Simulation summary

At the GFN1-xTB (tight binding) level, Nb3SeS5 in R3, rhombohedral (remark: doubtful: it relaxed to a cell whose proportions differ from the given one's by over 8%) shows a wavenumber of the lowest-lying optical phonon at the Brillouin zone centre (negative if imaginary) of 35.06 cm-1.
According to r²SCAN, Ca2Pd3CuSn4 in P-4m2 has a wavelength at the reflectance minimum of 420 nm and a minimum reflectance of the dip of 29 %.
According to r²SCAN+rVV10, In(TeO3)Br in P2_1/c, monoclinic has an E_form of -1.36 eV/atom.
At the r²SCAN level, Na6PbO5 in I4mm, tetragonal shows a powder SHG coefficient of 2.73 pm/V, a max. d_SHG (all polarizations parallel) of 4.37 pm/V and a Miller's rule coefficient Δ of 0.221 pm/V.
According to r²SCAN + spin-orbit coupling, Li4Ba3Sn8 in C2/m (remark: The undoped crystal's own electrons and holes change the coefficient by 10 μV/K or more up to 10²⁰ per cm³ at 300 K, up to 10²¹ at 600 K and up to 10²¹ at 900 K, and the second set's often at heavier doping and lower temperature too. Those values, of which some even have their sign reversed, hang on the overlap, and on giving electrons and holes the same relaxation time. r2SCAN can close a real gap. HSE06 gives these bands no gap) has an intrinsic thermopower at 300 K with a scattering rate proportional to the density of states of -10 μV/K, an intrinsic thermopower at 600 K with a scattering rate proportional to the density of states of -18 μV/K and an intrinsic thermopower at 900 K with a scattering rate proportional to the density of states of -23 μV/K.
According to r²SCAN, Sc3Ir2Cu in Cmmm, orthorhombic (remark: metallic, and in good metals electrons carry most of the heat) has an electronic thermal conductivity from the Wiedemann–Franz law at 300 K of 58 W/m·K, a Pugh's ratio B/G of 2.41, a longitudinal sound velocity v_L of 4.85 km s⁻¹, a S-wave velocity V_S of 2.50 km s⁻¹, a v_m of 2.80 km s⁻¹, a T_D of 326 K and a minimum lattice thermal conductivity κ_min of 0.84 W/m·K.
At the LDA level, Nb7Ru in Im-3m, cubic shows an E_form of -0.10 eV/atom.
According to HSE06, Y5As2O10Br in C2/m, monoclinic has a computed bandgap of 4.13 eV.